crystal & space group & functional & result \\
\hline
Lu5Si3B & P63/mcm & r2SCAN & imaginary part of the interband dielectric function at 0.5 eV 52; imaginary part of the interband dielectric function at 0.75 eV 34; imaginary part of the interband dielectric function at 1 eV 24; imaginary part of the interband dielectric function at 1.25 eV 22; imaginary part of the interband dielectric function at 1.5 eV 20; imaginary part of the interband dielectric function at 2 eV 16 \\
Y3Se4 & C2/m & r2SCAN+rVV10 & imaginary part of the interband dielectric function at 3 eV 1.8; imaginary part of the interband dielectric function at 5 eV 6.7 \\
Rh4Zn2InSn & P4/mmm & r2SCAN & imaginary part of the interband dielectric function at 0.5 eV 13; imaginary part of the interband dielectric function at 0.75 eV 16; imaginary part of the interband dielectric function at 1 eV 23; imaginary part of the interband dielectric function at 1.25 eV 23; imaginary part of the interband dielectric function at 1.5 eV 20; imaginary part of the interband dielectric function at 2 eV 21 \\
Ti2AuAl3 & R-3m & r2SCAN & imaginary part of the interband dielectric function at 3 eV 11; imaginary part of the interband dielectric function at 5 eV 17 \\
Mg4PdAg2In & R-3m & r2SCAN & imaginary part of the interband dielectric function at 3 eV 5.1; imaginary part of the interband dielectric function at 5 eV 2.5 \\
TaNb4Ir5 & P4/mmm & r2SCAN & imaginary part of the interband dielectric function at 0.5 eV 38; imaginary part of the interband dielectric function at 0.75 eV 24; imaginary part of the interband dielectric function at 1 eV 14; imaginary part of the interband dielectric function at 1.25 eV 6.8; imaginary part of the interband dielectric function at 1.5 eV 6.1; imaginary part of the interband dielectric function at 2 eV 23 \\
Ir2Zn5 & C2/c & r2SCAN & imaginary part of the interband dielectric function at 0.5 eV 48; imaginary part of the interband dielectric function at 0.75 eV 46; imaginary part of the interband dielectric function at 1 eV 36; imaginary part of the interband dielectric function at 1.25 eV 32; imaginary part of the interband dielectric function at 1.5 eV 26; imaginary part of the interband dielectric function at 2 eV 19 \\
Mg6AuSn & P4/mmm & r2SCAN & imaginary part of the interband dielectric function at 0.5 eV 106; imaginary part of the interband dielectric function at 0.75 eV 40; imaginary part of the interband dielectric function at 1 eV 27; imaginary part of the interband dielectric function at 1.25 eV 38; imaginary part of the interband dielectric function at 1.5 eV 34; imaginary part of the interband dielectric function at 2 eV 20 \\
Sc3ZrPt2 & Pmc21 & r2SCAN & imaginary part of the interband dielectric function at 0.5 eV 51; imaginary part of the interband dielectric function at 0.75 eV 33; imaginary part of the interband dielectric function at 1 eV 24; imaginary part of the interband dielectric function at 1.25 eV 21; imaginary part of the interband dielectric function at 1.5 eV 21; imaginary part of the interband dielectric function at 2 eV 19 \\
Mg5Ag6Sn & Cmmm & r2SCAN & imaginary part of the interband dielectric function at 0.5 eV 80; imaginary part of the interband dielectric function at 0.75 eV 58; imaginary part of the interband dielectric function at 1 eV 34; imaginary part of the interband dielectric function at 1.25 eV 29; imaginary part of the interband dielectric function at 1.5 eV 26; imaginary part of the interband dielectric function at 2 eV 21 \\
Ca3LaIn4 & P4/mmm & r2SCAN & imaginary part of the interband dielectric function at 0.5 eV 52; imaginary part of the interband dielectric function at 0.75 eV 33; imaginary part of the interband dielectric function at 1 eV 24; imaginary part of the interband dielectric function at 1.25 eV 23; imaginary part of the interband dielectric function at 1.5 eV 26; imaginary part of the interband dielectric function at 2 eV 17 \\
Sc4As2PS & P2/m & r2SCAN & imaginary part of the interband dielectric function at 0.5 eV 1.8; imaginary part of the interband dielectric function at 0.75 eV 0.91; imaginary part of the interband dielectric function at 1 eV 2.7; imaginary part of the interband dielectric function at 1.25 eV 5.7; imaginary part of the interband dielectric function at 1.5 eV 7.4; imaginary part of the interband dielectric function at 2 eV 8.7 \\
LaPd7 & Fm-3m & r2SCAN & imaginary part of the interband dielectric function at 3 eV 12; imaginary part of the interband dielectric function at 5 eV 12 \\
SrRh2Bi2 & P21/m & r2SCAN & imaginary part of the interband dielectric function at 0.5 eV 65; imaginary part of the interband dielectric function at 0.75 eV 48; imaginary part of the interband dielectric function at 1 eV 33; imaginary part of the interband dielectric function at 1.25 eV 25; imaginary part of the interband dielectric function at 1.5 eV 16; imaginary part of the interband dielectric function at 2 eV 12 \\
Sr3Pt2Bi4 & C2/m & r2SCAN+rVV10 & imaginary part of the interband dielectric function at 3 eV 11; imaginary part of the interband dielectric function at 5 eV 8.1 \\
LaPdAg4 & F-43m & r2SCAN & imaginary part of the interband dielectric function at 3 eV 6.2; imaginary part of the interband dielectric function at 5 eV 6.7 \\
Mg3Ir2PtIn3 & P-62m & r2SCAN & imaginary part of the interband dielectric function at 3 eV 9.6; imaginary part of the interband dielectric function at 5 eV 8.7 \\
TiCrMn & Imma & r2SCAN & imaginary part of the interband dielectric function at 3 eV 22; imaginary part of the interband dielectric function at 5 eV 9.5 \\
YAu2Sb & R3m & r2SCAN & imaginary part of the interband dielectric function at 0.5 eV 16; imaginary part of the interband dielectric function at 0.75 eV 24; imaginary part of the interband dielectric function at 1 eV 25; imaginary part of the interband dielectric function at 1.25 eV 30; imaginary part of the interband dielectric function at 1.5 eV 29; imaginary part of the interband dielectric function at 2 eV 23 \\
SnNb4Se8 & C2/m & r2SCAN+rVV10 & imaginary part of the interband dielectric function at 3 eV 13; imaginary part of the interband dielectric function at 5 eV 12 \\
Hf2Fe3Si & P63/mmc & r2SCAN & imaginary part of the interband dielectric function at 0.5 eV 55; imaginary part of the interband dielectric function at 0.75 eV 43; imaginary part of the interband dielectric function at 1 eV 41; imaginary part of the interband dielectric function at 1.25 eV 35; imaginary part of the interband dielectric function at 1.5 eV 35; imaginary part of the interband dielectric function at 2 eV 25 \\
In2Ga3Bi2 & C2/m & r2SCAN+rVV10 & imaginary part of the interband dielectric function at 3 eV 13; imaginary part of the interband dielectric function at 5 eV 3.0 \\
La3Ag4In2 & C2/m & r2SCAN & imaginary part of the interband dielectric function at 0.5 eV 69; imaginary part of the interband dielectric function at 0.75 eV 52; imaginary part of the interband dielectric function at 1 eV 35; imaginary part of the interband dielectric function at 1.25 eV 26; imaginary part of the interband dielectric function at 1.5 eV 22; imaginary part of the interband dielectric function at 2 eV 13 \\
Ba2Pt4Sn3Bi & P-4m2 & r2SCAN & imaginary part of the interband dielectric function at 0.5 eV 64; imaginary part of the interband dielectric function at 0.75 eV 39; imaginary part of the interband dielectric function at 1 eV 41; imaginary part of the interband dielectric function at 1.25 eV 31; imaginary part of the interband dielectric function at 1.5 eV 24; imaginary part of the interband dielectric function at 2 eV 14 \\